Calculated properties

Task: estimate the r²SCAN shifted to the HSE06 gap result for NbTiLaO6 in P-31c, trigonal.
Answer: static refractive index n(0) 2.11, electronic contribution to the dielectric constant 4.46, refractive index at 589 nm 2.17, Δn(λ → ∞) 0.086, Δn(589 nm) 0.095 and Abbe number 28